Computed values

Within evGW@r²SCAN, Sc2AlN3 (C2/m) is found to have a calculated band gap of 1.67 eV.